Simulation summary

Task: estimate the DD-r2SCANH result for Cu2ZnSiS4 (Pmn21) (+1.5% uniaxial strain along [001], other dimensions held).
Answer: absorption edge at α = 10 μm⁻¹ 4.009 eV, reflectance (589 nm) 19.54 %, real part of the complex refractive index at 589 nm 2.584, extinction coefficient at 589 nm 0.000, real part of the complex refractive index at 193 nm 2.762 and extinction coefficient at 193 nm 1.194

Q: What does DFT (r2SCAN) give for V12Pt3As (No. 47)?
A: The V/N is 13.6 Å³/atom.